First-principles data

CaMgPH (space group R-3m), -1% equibiaxial strain in (0001) / DFT (PBEsol) / electron effective mass 0.50 electron masses
Sr2TaWO6 (space group Fm-3m) / r²SCAN+U / electron effective mass 0.62 electron masses
Tl3At2Br (space group Immm) / r²SCAN+rVV10 / electron effective mass 0.29 electron masses
SnPbTi2O6 (space group I4mm) / r²SCAN+rVV10 (remark: doubtful) / electron effective mass 1.04 electron masses
CsAuS3 (space group C2/c) / HSEsol (remark: doubtful) / electron effective mass 0.86 electron masses
AgGa6Br6Cl5 (space group P1) / r²SCAN, without spin-orbit coupling, over all directions / electron effective mass 0.64 electron masses
Sb2SeO6 (space group Ccce) / TASK (remark: doubtful) / electron effective mass 0.63 electron masses
Cr4O(PO4)2 (space group P2_1/c) / r²SCAN+U / electron effective mass 44.00 electron masses
Sr2SiO4 (space group I4/mmm) / LAK / electron effective mass 0.55 electron masses
NaGeAsO5 (space group C2/c) / r2SCAN meta-GGA / electron effective mass 0.40 electron masses
Rb2PdHg2Cl8 (space group C2/m) / WC / electron effective mass 1.97 electron masses
C5H3Ag2N3O5 (space group P2_1/c) / r²SCAN+rVV10 / electron effective mass 39.00 electron masses